{"compound": "tetragonal Zr5Te4", "space_group": "I4/m", "method": "DFT (r2SCAN)", "rms displacement at 298 K (Zr, c) [Å]": 0.082, "rms displacement at 298 K (Zr, perpendicular to c) [Å]": 0.077, "rms displacement at 298 K (Te, c) [Å]": 0.079, "rms displacement at 298 K (Te, perpendicular to c) [Å]": 0.082}
{"compound": "tetragonal Sc3NiZn2", "space_group": "P4/mmm", "method": "DFT (r2SCAN)", "permittivity at 633 nm (ε1)": 2.6, "permittivity at 633 nm (ε2)": 11}
{"compound": "orthorhombic Mg3Ga3Sn", "space_group": "Cmmm", "method": "DFT (r2SCAN)", "plasma frequency [eV]": 5.15, "rms Fermi velocity [×10⁵ m/s]": 8.17, "resistivity times mean free path [×10⁻¹⁶ Ω m²]": 16.7, "lowest plasma frequency [eV]": 4.53, "highest plasma frequency [eV]": 5.74, "resistivity times mean free path along best axis [×10⁻¹⁶ Ω m²]": 14.4}
{"compound": "rhombohedral N3S3F3", "space_group": "R-3", "method": "r2SCAN+rVV10", "energy above hull [meV/atom]": 392, "cohesive energy [eV/atom]": 3.31, "density [g/cm³]": 2.42, "measured": "N3S3F3 (P-421c): density = 2.326 g/cm³"}
{"compound": "TiNb4MoSn2", "space_group": "P-4m2", "method": "PBEsol with the coupling to phonons", "Sommerfeld coefficient γ [mJ/(mol K²)]": 72.02}
{"compound": "Cu2CrSiSe4", "space_group": "Fmm2", "method": "DFT (r2SCAN)", "lattice constant a [Å]": 8.108, "lattice constant b [Å]": 8.109, "lattice constant c [Å]": 10.47, "density [g/cm³]": 5.048, "mean distance to the nearest neighbour [Å]": 2.353, "mean distance from Cr to its 4 nearest neighbours [Å]": 2.545}
{"compound": "orthorhombic SrCaMgAs2", "space_group": "Cmc21", "method": "r2SCAN+rVV10", "field gradient Vzz (Sr) [×10²¹ V/m²]": 4.47, "field gradient's asymmetry (Sr)": 0.37, "quadrupole coupling size (Sr) [MHz]": 33.0, "highest NQR line (Sr) [MHz]": 5.43, "field gradient Vzz (Ca) [×10²¹ V/m²]": 1.69, "field gradient's asymmetry (Ca)": 0.14}
{"compound": "rhombohedral La3Ni8Ga", "space_group": "R3m", "method": "DFT (r2SCAN)", "unscreened plasma energy of free electrons [eV]": 2.40, "least unscreened plasma energy over polarisations [eV]": 1.75, "lowest plasmon [eV]": 12.91, "sunlight absorbed by an opaque piece [%]": 42, "daylight through a 10 nm film [%]": 19, "width of hyperbolic range [eV]": 0.00}
{"compound": "Ba3Pb2Cl10", "space_group": "R-3m", "method": "r2SCAN+rVV10", "rms displacement along one axis at 298 K (Ba) [Å]": 0.116, "rms displacement along one axis at 298 K (Pb) [Å]": 0.171, "rms displacement along one axis at 298 K (Cl) [Å]": 0.131}
{"compound": "Bi2S3(100) (Pnma) on YInO3(11-20) (P63cm)", "method": "r2SCAN+rVV10", "work of separation [J/m²]": 0.52, "shortest distance across [Å]": 2.27, "interface dipole [eV]": 0.15}
{"compound": "cubic ZrV2O7", "space_group": "Pa-3", "method": "DFT (r2SCAN)", "mean Bader charge (Zr) [e]": 2.78, "mean Bader charge (V) [e]": 2.33, "mean Bader charge (O) [e]": -1.06}
{"compound": "orthorhombic Y3Sn7(100) slab", "space_group": "Cmmm", "system": "4.4 Å film", "method": "DFT (PBEsol)", "remark": "doubtful", "density of states within about 0.2 eV of the Fermi level [states/eV per atom]": 0.459}
{"compound": "monoclinic SnNSe", "space_group": "P21/c", "method": "r2SCAN+rVV10", "volume [Å³ per atom]": 27.8}
{"compound": "monoclinic Li4NiFeO6", "space_group": "C2", "method": "r2SCAN+U", "energy above hull [meV/atom]": 14, "density [g/cm³]": 4.13}
{"compound": "orthorhombic FeP4", "space_group": "C2221", "system": "at 300 K", "method": "DFT (r2SCAN)", "lattice thermal conductivity within one 100 nm grain (a) [W/(m K)]": 22, "lattice thermal conductivity within one 100 nm grain (b) [W/(m K)]": 19, "lattice thermal conductivity within one 100 nm grain (c) [W/(m K)]": 18}
{"compound": "tetragonal Zr3Ni4Sb2As2", "space_group": "I-42m", "method": "DFT (r2SCAN)", "hole mass (in the ab plane) [m_e]": 1.1, "hole mass (along c) [m_e]": 1.2}